rock-salt potassium hydride, Li_i center
functional: r2SCAN with HSE06 band edges
transition level above valence band (+1/0): 4.36 eV
transition level below conduction band (+1/0): 0.14 eV

BaPt3As (space group Cmcm)
functional: r²SCAN
permittivity at 633 nm (ε1): 3.7
permittivity at 633 nm (ε2): 16

SrZnSn3 (space group I4mm)
functional: r²SCAN
formation energy: -0.29 eV/atom

crystalline Mo3TaN4 on amorphous Al2O3 with 4.5 O/nm² between them
functional: r²SCAN
remark: a learned potential made the glass
work function of the parted electrode: 5.689 eV

FeIr7 (space group Fm-3m)
functional: r²SCAN
states at Fermi level with spin-orbit coupling: 0.74 per eV per atom
cohesive energy with spin-orbit coupling: 6.24 eV/atom

ZnTe (zinc telluride), Cl_Te–V_Te
functional: HSE06
remark: v_Te can rearrange into a lower defect
binding energy (positive if they attract) (Cl_Te(+1) + v_Te(+2) → Cl_Te–v_Te(+3)): -0.52 eV

V2MoCr (space group F-43m), +3% biaxial strain in the (001) plane
functional: r²SCAN
lowest optical phonon at the zone centre (negative if imaginary): 223.3 cm⁻¹

Sr4Sn4O11 (space group P1)
functional: HSE06+SOC
undoped conductivity over relaxation time (best conducting, 900 K): 8.2e-05 ×10¹⁸ per Ω m s
undoped conductivity over relaxation time (second, 900 K): 6.2e-05 ×10¹⁸ per Ω m s
undoped conductivity over relaxation time (third, 900 K): 6.2e-06 ×10¹⁸ per Ω m s

antimony (0001) on orthorhombic perovskite-structured lanthanum scandate (100)
functional: r2SCAN+rVV10
remark: this method failed a lab check: a work of adhesion's change between two substrates
work of separation: 0.41 J/m²
work of adhesion (at most twice the metal's surface energy): 0.41 J/m²

CuRhI6 (space group C2/m)
functional: rev-vdW-DF2
volume: 31.6 Å³/atom

C8H8Cl2O4S (space group P-1)
functional: r2SCAN+rVV10
electrons per atom (filled shells, C 2p): 2.5
band centre from the valence band top (filled shells, C 2p): -5.43 eV
electrons per atom (filled shells, H 1s): 0.6
band centre from the valence band top (filled shells, H 1s): -5.56 eV
electrons per atom (filled shells, O 2p): 4.5
band centre from the valence band top (filled shells, O 2p): -4.17 eV

Zn4InGaO7 (space group P63/mmc), -2.4% biaxial strain in the (11-20) plane
functional: GGA-PBEsol
theoretical band gap: 1.00 eV
measured: Zn4InGaO7 (amorphous): optical gap 2.85 eV (298 K, nominal target composition, film Zn content differs, Tauc plot)

ScTiB4 (space group P6/mmm)
functional: r²SCAN
nearest neighbours (B–B): 1.77 Å
nearest neighbours (Ti–B): 2.39 Å
nearest neighbours (Sc–B): 2.52 Å

MgO (magnesium oxide), Na_Mg–H_i
functional: r²SCAN
transition level above valence band (0/-2): 4.59 eV

Al5S8 (001) (space group F-43m), 14.7 Å film
functional: GGA-PBEsol
theoretical band gap: 0.00 eV

HfPtGe (112) (space group Pnma)
functional: GGA-PBEsol
surface energy: 1.84 J/m2

C26H36N2O12Zn3 (space group P-1)
functional: r2SCAN+rVV10
energy above hull: 108 meV/atom
cohesive energy: 4.69 eV/atom
density: 1.76 g/cm³

α-anhydrous borax
functional: r2SCANh
lattice constant a: 6.503 Å
lattice constant b: 8.601 Å
lattice constant c: 10.429 Å
cell angle α: 93.14 degrees
cell angle β: 94.79 degrees
cell angle γ: 90.57 degrees

Sr2Mn2O5 (space group Pbam)
functional: r2SCAN+U
shear modulus: 81 GPa
Young's modulus: 199 GPa

ordered MgTe0.8Se0.2 (space group P3m1)
functional: r2SCAN+rVV10
mean Bader charge (Mg): 1.62 e
mean Bader charge (Te): -1.61 e
mean Bader charge (Se): -1.66 e

C28H24Co2N6O12 (space group P-1)
functional: r2SCAN+rVV10
formation energy: -0.40 eV/atom

MgZn4SSe4 (space group I-4m2)
functional: optB88-vdW
volume: 23.3 Å³/atom

LiBO2 (lithium metaborate) (space group Pmc21), temperature: 300, grain: 20
functional: Boltzmann equation in PET-MAD, on a structure that the potential relaxed and DFT didn't
mean lattice thermal conductivity at 300 K by the Boltzmann equation in a learned potential: 63.45 W/(m K)
lattice thermal conductivity in its best direction at 300 K by the Boltzmann equation in a learned potential: 107.62 W/(m K)
lattice thermal conductivity in its worst direction at 300 K by the Boltzmann equation in a learned potential: 21.45 W/(m K)
ratio of the best direction's lattice thermal conductivity to the worst's at 300 K by the Boltzmann equation in a learned potential: 5.02
mean lattice thermal conductivity with one isotope of each element at 300 K by the Boltzmann equation in a learned potential: 68.50 W/(m K)
mean width of the phonons, as a share of their frequency, at 300 K by the Boltzmann equation in a learned potential: 0.53 %

ordered Mg2IrSn0.5Si0.5 (space group P-6m2)
functional: r²SCAN
mean Bader basin volume (Mg): 6.3 Å³
mean Bader basin volume (Ir): 37.1 Å³
mean Bader basin volume (Sn): 23.6 Å³
mean Bader basin volume (Si): 20.6 Å³